First-principles data

Q: What does PET-OMAD, quasi-harmonic to first order, at constant pressure (on a structure that the potential relaxed and DFT didn't) give for Ni3ZnN [Pm-3m]?
A: The heat capacity at constant pressure at 300 K by a learned potential is 108.0 J/(mol K).

Task: estimate the a learned potential, quasi-harmonic to first order, at constant pressure, on a structure that the potential relaxed and DFT didn't result for hexagonal Zr₃Mo₂Al₃B [P6₃/mcm].
Answer: heat capacity at constant pressure at 300 K by a learned potential 198.0 J/(mol K)

Task: estimate the a learned potential, quasi-harmonic to first order, at constant pressure, on a structure that the potential relaxed and DFT didn't result for orthorhombic ReOs₆ [Pnma].
Answer: heat capacity at constant pressure at 300 K by a learned potential 166.6 J/(mol K)

Q: What does a learned potential, quasi-harmonic to first order, at constant pressure, on a structure that the potential relaxed and DFT didn't give for orthorhombic HoGa₂ (holmium digallide) [Imma]?
A: The heat capacity at constant pressure at 300 K by a learned potential is 73.8 J/(mol K).

Task: estimate the a learned potential, quasi-harmonic to first order, at constant pressure, on a structure that the potential relaxed and DFT didn't result for hexagonal Mo₂P₃ [P6̄m2].
Answer: heat capacity at constant pressure at 300 K by a learned potential 104.0 J/(mol K)

Q: What does a learned potential, quasi-harmonic to first order, at constant pressure, on a structure that the potential relaxed and DFT didn't give for hexagonal BaAu₄Si [P6/mmm]?
A: The heat capacity at constant pressure at 300 K by a learned potential is 150.0 J/(mol K).

Task: estimate the PET-OMat, quasi-harmonic to first order, at constant pressure (on a structure that the potential relaxed and DFT didn't) result for rhombohedral ScNiCu₃Ag [R3m].
Answer: heat capacity at constant pressure at 300 K by a learned potential 145.8 J/(mol K)

Task: estimate the PET-OMAD, quasi-harmonic to first order, at constant pressure, on a structure that the potential relaxed and DFT didn't result for cubic YAl [Pm3̄m].
Answer: heat capacity at constant pressure at 300 K by a learned potential 47.4 J/(mol K)

Task: estimate the a learned potential, quasi-harmonic to first order, at constant pressure, on a structure that the potential relaxed and DFT didn't result for cubic BaLa₂O₄ [Fd3̄m].
Answer: heat capacity at constant pressure at 300 K by a learned potential 154.0 J/(mol K)

Task: estimate the PET-OMat, quasi-harmonic to first order, at constant pressure, on a structure that the potential relaxed and DFT didn't result for cubic Y₃MgO [Pm3̄m].
Answer: heat capacity at constant pressure at 300 K by a learned potential 118.0 J/(mol K)

Q: What does PET-MAD, quasi-harmonic to first order, at constant pressure (on a structure that the potential relaxed and DFT didn't) give for tetragonal LaTcPO [P4/nmm]?
A: The heat capacity at constant pressure at 300 K by a learned potential is 88.4 J/(mol K).

Q: What does PET-OMat, quasi-harmonic to first order, at constant pressure (on a structure that the potential relaxed and DFT didn't) give for CaHo3C [Pm-3m]?
A: The heat capacity at constant pressure at 300 K by a learned potential is 123.5 J/(mol K).

Q: What does a learned potential, quasi-harmonic to first order, at constant pressure, on a structure that the potential relaxed and DFT didn't give for tetragonal Cs₂Rb₂OBr₂ [I4/mmm]?
A: The heat capacity at constant pressure at 300 K by a learned potential is 177.8 J/(mol K).

Task: estimate the PET-OMAD, quasi-harmonic to first order, at constant pressure (on a structure that the potential relaxed and DFT didn't) result for hexagonal Ta₃Os₉Si₃B₂ [P6̄2m].
Answer: heat capacity at constant pressure at 300 K by a learned potential 377 J/(mol K)

Q: What does a learned potential, quasi-harmonic to first order, at constant pressure, on a structure that the potential relaxed and DFT didn't give for monoclinic CaY₂Te₄ [C2/m]?
A: The heat capacity at constant pressure at 300 K by a learned potential is 170.8 J/(mol K).

Q: What does a learned potential, quasi-harmonic to first order, at constant pressure, on a structure that the potential relaxed and DFT didn't give for cubic La₄Ir₃ [I4̄3d]?
A: The heat capacity at constant pressure at 300 K by a learned potential is 173.6 J/(mol K).

Q: What does a learned potential, quasi-harmonic to first order, at constant pressure, on a structure that the potential relaxed and DFT didn't give for orthorhombic Gd₃Co₇Ni₂B₆ [Cmmm]?
A: The heat capacity at constant pressure at 300 K by a learned potential is 382 J/(mol K).

Q: What does a learned potential, quasi-harmonic to first order, at constant pressure, on a structure that the potential relaxed and DFT didn't give for trigonal RbK₃Pd₂C₄ [P3m1]?
A: The heat capacity at constant pressure at 300 K by a learned potential is 215 J/(mol K).

Task: estimate the a learned potential, quasi-harmonic to first order, at constant pressure, on a structure that the potential relaxed and DFT didn't result for orthorhombic PrNi₅As₃ [Cmcm].
Answer: heat capacity at constant pressure at 300 K by a learned potential 213.3 J/(mol K)

Task: estimate the a learned potential, quasi-harmonic to first order, at constant pressure, on a structure that the potential relaxed and DFT didn't result for hexagonal Zr₅Pb₃N [P6₃/mcm].
Answer: heat capacity at constant pressure at 300 K by a learned potential 213.3 J/(mol K)

Task: estimate the a learned potential, quasi-harmonic to first order, at constant pressure, on a structure that the potential relaxed and DFT didn't result for rhombohedral Mg₂Pd₅CdPb₂ [R3m].
Answer: heat capacity at constant pressure at 300 K by a learned potential 251 J/(mol K)

Task: estimate the a learned potential, quasi-harmonic to first order, at constant pressure, on a structure that the potential relaxed and DFT didn't result for cubic KTlMg₂F₆ [Fm3̄m].
Answer: heat capacity at constant pressure at 300 K by a learned potential 224 J/(mol K)

Q: What does a learned potential, quasi-harmonic to first order, at constant pressure, on a structure that the potential relaxed and DFT didn't give for orthorhombic SrLaTc₄Si₄ [Cmmm]?
A: The heat capacity at constant pressure at 300 K by a learned potential is 226 J/(mol K).

Q: What does a learned potential, quasi-harmonic to first order, at constant pressure, on a structure that the potential relaxed and DFT didn't give for tetragonal PdGe₃P₄ [I4̄2m]?
A: The heat capacity at constant pressure at 300 K by a learned potential is 175.2 J/(mol K).

Task: estimate the a learned potential, quasi-harmonic to first order, at constant pressure, on a structure that the potential relaxed and DFT didn't result for orthorhombic LiMoF₄ [Cmmm].
Answer: heat capacity at constant pressure at 300 K by a learned potential 126.0 J/(mol K)

Q: What does a learned potential, quasi-harmonic to first order, at constant pressure, on a structure that the potential relaxed and DFT didn't give for tetragonal LiVPO₄ [P4₁22]?
A: The heat capacity at constant pressure at 300 K by a learned potential is 116.2 J/(mol K).

Q: What does a learned potential, quasi-harmonic to first order, at constant pressure, on a structure that the potential relaxed and DFT didn't give for K2Sr2PbO5 [C2/m]?
A: The heat capacity at constant pressure at 300 K by a learned potential is 223 J/(mol K).

Q: What does PET-OMAD, quasi-harmonic to first order, at constant pressure (on a structure that the potential relaxed and DFT didn't) give for hexagonal TaSb [P6̄m2]?
A: The heat capacity at constant pressure at 300 K by a learned potential is 48.0 J/(mol K).

Task: estimate the a learned potential, quasi-harmonic to first order, at constant pressure, on a structure that the potential relaxed and DFT didn't result for orthorhombic LiCrF₄ [Cmmm].
Answer: heat capacity at constant pressure at 300 K by a learned potential 122.4 J/(mol K)

Task: estimate the PET-OMAD, quasi-harmonic to first order, at constant pressure (on a structure that the potential relaxed and DFT didn't) result for orthorhombic NbPtGe [Pnma].
Answer: heat capacity at constant pressure at 300 K by a learned potential 72.9 J/(mol K)

Q: What does a learned potential, quasi-harmonic to first order, at constant pressure, on a structure that the potential relaxed and DFT didn't give for cubic Li₂YIn [Fm3̄m]?
A: The heat capacity at constant pressure at 300 K by a learned potential is 90.4 J/(mol K).

Q: What does PET-OMAD, quasi-harmonic to first order, at constant pressure (on a structure that the potential relaxed and DFT didn't) give for half-Heusler MgPtSb [F-43m]?
A: The heat capacity at constant pressure at 300 K by a learned potential is 72.6 J/(mol K).